Simulation summary

r²SCAN gives Lu$_2$TiO$_5$ (C2/m) (no spin) a D$_{calc}$ of 7.97 g/cm^3 and a cohesive energy of 7.14 eV/atom. r²SCAN predicts that ordered Ta$_{0.5}$Nb$_{0.5}$N (Pmm2) has a D$_{calc}$ of 11.58 g/cm^3, a decomposition energy (negative if stable) of 15 meV atom⁻¹, a cohesive energy of 7.33 eV/atom and a density of states at the Fermi energy of 0.03 per eV per atom. Experiment gives SnGeS3 (P21/c) a density of 3.879 g/cm³ (monoclinic, calculated from X-ray cell). r2SCAN+rVV10 predicts that SnGeS3 (P21/c) has a D$_{calc}$ of 3.90 g/cm^3, a decomposition energy (negative if stable) of -5 meV atom⁻¹ and a cohesive energy of 3.80 eV/atom. r2SCAN+rVV10 gives Mg$_3$GeSb$_4$(BF$_4$)$_4$F$_{18}$ (P1) a D$_{calc}$ of 3.72 g/cm^3, a decomposition energy (negative if stable) of 28 meV atom⁻¹ and a cohesive energy of 4.64 eV/atom.